First-principles data

CoSSeTi3Zr3 (P-6) by HISS+SOC -> cell volume 147.8 Å³, number of atoms in the cell 9
NaOSi (P-3m1) by rev-vdW-DF2 -> cell volume (Z = 2) 93.78 Å³
silver orthomolybdate (Ag2MoO4) (Fd-3m) by B3LYP -> cell volume (56 atoms) 859.0 Å³
TaWSi4 (P4/mmm) by PET-MAD-S 1.6 (machine-learned potential) -> cell volume 82.69 Å³, number of atoms in the cell 6, volume per atom 13.78 Å³
Ge2Te2Tl3Zr2 (I4/mmm) by DFT (r2SCAN) -> cell volume 455.0 Å³, number of formula units Z 2
WOs2Ni (P4/mmm) by DFT (PBEsol) -> cell volume 53.90 Å³, number of formula units Z 1
Al7Ca3Pt4 (C2/m) by DFT (r2SCAN) -> cell volume (28 atoms) 515.5 Å³
Al3Cs5Ga2Te10 (I4/mcm) by r²SCAN+rVV10 -> cell volume 2921 Å³, number of formula units Z 4